Mg4Sn3Ge3O16 (space group P3m1), neutral oxygen vacancy (VO) (next to 3 Ge and 1 Mg), 26-atom supercell; GW (G0W0 from r2SCAN); calculated widest gap in the density of states around EF 4.105 eV; calculated energy gap between occupied and unoccupied states 4.105 eV
Li2AcPuF8 (space group I-4); r²SCAN; nearest-neighbour Li–F distance 1.90 angstrom; nearest-neighbour Pu–F distance 2.37 angstrom; nearest-neighbour Ac–F distance 2.48 angstrom
PtSi3As2 (space group P1), sulfur dopant on an arsenic site (SAs), Wyck. 1a, frac. coords. 0.94 0.56 0.59; HSE (remark: further charges may be stable); (0/+) donor level above the valence band 0.76 eV; (0/+) donor level below the conduction band 0.00 eV
ZnSe (100) (F-43m)/ZnP2 (001) (P43212); r2SCAN+rVV10 with HSE06 band edges; valence band discontinuity ΔEv (positive if higher in ZnSe) -0.109 eV; conduction band discontinuity ΔEc (positive if higher in ZnSe) 0.108 eV
Ca5In2Sb6 (space group Pbam); r2SCAN+rVV10; bulk-to-shear modulus ratio 1.69; vl 3.87 km s⁻¹; vt 2.23 km s⁻¹; mean sound velocity vm 2.47 km s⁻¹; T_Debye 236 K; minimum lattice thermal conductivity κ_min 0.48 W/(m K)
Sc9B6N4H4 (space group P3m1); r²SCAN; rigidity modulus 137 GPa; modulus of elasticity in tension 316 GPa
NaYbIrH6 (space group F-43m); r²SCAN; distance to the convex hull 0.0 meV/atom; atomization energy per atom 3.32 eV atom⁻¹; density 7.23 g/cc; ΔHf (incl. SOC) -0.624 eV atom⁻¹
Ba3Sn2O7 (space group Cmmm), conduction electrons; r2SCAN + SOC; absolute Seebeck coefficient S(T = 300 K) at doping level N = 1e+18 cm⁻³ -355 μV K⁻¹; absolute Seebeck coefficient S(T = 300 K) at doping level N = 1e+19 cm⁻³ -170 μV K⁻¹; absolute Seebeck coefficient S(T = 300 K) at doping level N = 1e+20 cm⁻³ -49 μV K⁻¹
ZnMoO4 (space group P-1); RPBE (remark: it relaxed far from the starting structure); E_form -1.7 eV atom⁻¹; vs experiment: formation enthalpy -1139.7 kJ/mol
Ga2Ge2O7 (space group P21/c), electrons; r2SCAN + SOC; absolute Seebeck coefficient S(T = 600 K) at doping level N = 1e+18 cm⁻³ -435 μV K⁻¹; absolute Seebeck coefficient S(T = 600 K) at doping level N = 1e+19 cm⁻³ -242 μV K⁻¹; absolute Seebeck coefficient S(T = 600 K) at doping level N = 1e+20 cm⁻³ -87 μV K⁻¹
RbMo3Te3 (space group P63/m); r2SCAN+rVV10; principal component of the electric field gradient at the rubidium site 1.92 ×10²¹ V/m²; (Vxx − Vyy)/Vzz at the Rb site 0.00; modulus of the rubidium nuclear quadrupole coupling e²Qq/h 6.21 MHz; highest-frequency Rb NQR line 3.10 MHz; principal component of the electric field gradient at the molybdenum site -6.89 ×10²¹ V/m²; (Vxx − Vyy)/Vzz at the Mo site 0.44
NaLi2Zr3Rh3Sn3 (space group Imm2), at 12 GPa; GGA-PBEsol; lowest zone-centre optic mode frequency (negative when imaginary) 108.7 1/cm